[r2SCAN] YNi5Si2 (space group Immm): Y 4d partial density of states at the Fermi level per eV per Y atom = 0.34, Ni 3d partial density of states at the Fermi level per eV per Ni atom = 0.51, Si 3p partial density of states at the Fermi level per eV per Si atom = 0.28
[r2SCAN] Sc8InGa2 (space group Immm, No. 71): Sc 3d partial density of states at the Fermi level per eV per Sc atom = 0.67, In 5s partial density of states at the Fermi level per eV per In atom = 0.008, In 5p partial density of states at the Fermi level per eV per In atom = 0.15, Ga 4s partial density of states at the Fermi level per eV per Ga atom = 0.009, Ga 4p partial density of states at the Fermi level per eV per Ga atom = 0.14
[r2SCAN] BaPdAgSn2 (space group P4/nmm, No. 129): Ba 5d partial density of states at the Fermi level per eV per Ba atom = 0.53, Pd 4d partial density of states at the Fermi level per eV per Pd atom = 0.24, Ag 4d partial density of states at the Fermi level per eV per Ag atom = 0.079, Sn 5s partial density of states at the Fermi level per eV per Sn atom = 0.052, Sn 5p partial density of states at the Fermi level per eV per Sn atom = 0.64
[r2SCAN] NiFeTe3 (space group P-6c2, No. 188): Ni 3d partial density of states at the Fermi level per eV per Ni atom = 0.53, Fe 3d partial density of states at the Fermi level per eV per Fe atom = 0.97, Te 5s partial density of states at the Fermi level per eV per Te atom = 0.021, Te 5p partial density of states at the Fermi level per eV per Te atom = 0.49